{"compound": "Ti7Sn", "space_group": "I4/mmm, no. 139", "method": "HISS", "remark": "doubtful", "unit cell volume (Z = 2) [Å³]": 285.0}
{"compound": "InAlO3", "space_group": "Cm", "method": "r2SCAN", "unit-cell volume [Å³]": 222.3, "number of atoms in the cell": 20, "volume per atom [Å³]": 11.11}
{"compound": "RbCuZrTeS2", "space_group": "Cmcm, no. 63", "method": "r2SCAN+rVV10", "unit cell volume (Z = 4) [Å³]": 631.2}
{"compound": "Cu3AsSe4", "space_group": "I-42m, no. 121", "method": "MACE-MPA-0 (machine-learned potential)", "unit cell volume [Å³]": 355.9, "number of formula units Z": 2}